First-principles data

## cubic Ag₂HgBi (space group F-43m, No. 216)
revTPSS results
cell volume (Z = 4): 345.2 Å³
volume per atom: 21.58 Å³

## hexagonal CaNiO₃ (space group P6₃/mmc, No. 194)
r2SCAN+U results
unit-cell volume (10 atoms): 109.1 Å³
volume per atom: 10.91 Å³

## ScSi2 (space group P6/mmm)
r2SCAN meta-GGA results
volume of the unit cell (3 atoms): 50.73 Å³

## rhombohedral LiHSe (space group R-3, No. 148)
DFT (PBE) results
volume of the conventional unit cell (hexagonal axes): 1252 Å³
number of formula units Z: 18

## orthorhombic HoPdGa₂ (space group Cmcm, No. 63)
r2SCAN meta-GGA results
volume of the unit cell (16 atoms): 288.6 Å³

## rhombohedral AuGaO₂ (space group R-3m, No. 166)
r2SCAN meta-GGA results
cell volume (hexagonal axes): 144.4 Å³
number of formula units Z: 3
volume per atom: 12.03 Å³

## monoclinic Sr₂ZnMnAs₃ (space group C2/m, No. 12)
DFT (PBE) results
unit cell volume (28 atoms): 691.0 Å³
volume per atom: 24.68 Å³

## trigonal PbI₂ (space group P31c, No. 159)
DFT (PBE) results
volume of the unit cell: 857.2 Å³
number of atoms in the cell: 18
volume per atom: 47.62 Å³

## cubic VRuSi (space group F-43m, No. 216)
DFT (PBEsol) results
volume of the conventional unit cell: 182.0 Å³
number of atoms in the cell: 12
volume per atom: 15.17 Å³

## orthorhombic Sn₅Ge (space group F222, No. 22)
GFN1-xTB (tight binding) results
cell volume V: 512.7 Å³
number of formula units Z: 4

## monoclinic MoO₂(SeO₃) (space group P2₁/c, No. 14)
r2SCAN+rVV10 results
unit cell volume: 423.6 Å³
number of atoms in the cell: 28
volume per atom: 15.13 Å³

## 15R-SiC
non-SCC DFTB (tight binding) results
cell volume (hexagonal axes, Z = 15): 316.3 Å³
volume per atom: 10.54 Å³